DFT results

Ti2AgAu [No. 99] was studied in r²SCAN (remark: metallic, and in good metals electrons carry most of the heat), where its bulk-to-shear modulus ratio equals 2.28, its compressional wave velocity equals 4.77 km s⁻¹, its shear wave velocity equals 2.51 km s⁻¹, its average speed of sound equals 2.80 km s⁻¹, its θ_D equals 326 K and its minimum phonon thermal conductivity equals 0.83 W/(m K).
ScSbO4 [No. 109] was studied in r²SCAN, where its bulk-to-shear modulus ratio equals 2.02, its compressional wave velocity equals 7.69 km s⁻¹, its shear wave velocity equals 4.20 km s⁻¹, its average speed of sound equals 4.69 km s⁻¹, its θ_D equals 612 K and its minimum phonon thermal conductivity equals 1.7 W/(m K).
Within r²SCAN+rVV10, Ag2ZnGeTe4 [No. 82] is found to have a bulk-to-shear modulus ratio of 2.96, a compressional wave velocity of 3.44 km s⁻¹, a shear wave velocity of 1.66 km s⁻¹, an average speed of sound of 1.87 km s⁻¹, a θ_D of 179 K and a minimum phonon thermal conductivity of 0.39 W/(m K).
Within r²SCAN+rVV10, CaYBi [No. 139] (remark: metallic, and in good metals electrons carry most of the heat) is found to have a bulk-to-shear modulus ratio of 1.58, a compressional wave velocity of 3.64 km s⁻¹, a shear wave velocity of 2.13 km s⁻¹, an average speed of sound of 2.37 km s⁻¹, a θ_D of 223 K and a minimum phonon thermal conductivity of 0.44 W/(m K).
Within r²SCAN+U, CaYV2O6 [No. 4] is found to have a bulk-to-shear modulus ratio of 1.92, a compressional wave velocity of 8.03 km s⁻¹, a shear wave velocity of 4.45 km s⁻¹, an average speed of sound of 4.96 km s⁻¹, a θ_D of 663 K and a minimum phonon thermal conductivity of 1.9 W/(m K).
Within r²SCAN, orthorhombic LaInO3 [Pnma] is found to have a bulk-to-shear modulus ratio of 2.53, a compressional wave velocity of 5.84 km s⁻¹, a shear wave velocity of 2.97 km s⁻¹, an average speed of sound of 3.33 km s⁻¹, a θ_D of 411 K and a minimum phonon thermal conductivity of 1.1 W/(m K).
C4H6Ag2Mo4N6O13 [P-1] was studied in r²SCAN+rVV10, where its bulk-to-shear modulus ratio equals 2.43, its compressional wave velocity equals 3.87 km s⁻¹, its shear wave velocity equals 1.99 km s⁻¹, its average speed of sound equals 2.23 km s⁻¹, its θ_D equals 296 K and its minimum phonon thermal conductivity equals 0.86 W/(m K).
Within r²SCAN+rVV10, Y8SiTe4S3 [No. 166] (remark: metallic, and in good metals electrons carry most of the heat) is found to have a bulk-to-shear modulus ratio of 1.61, a compressional wave velocity of 5.06 km s⁻¹, a shear wave velocity of 2.95 km s⁻¹, an average speed of sound of 3.27 km s⁻¹, a θ_D of 332 K and a minimum phonon thermal conductivity of 0.71 W/(m K).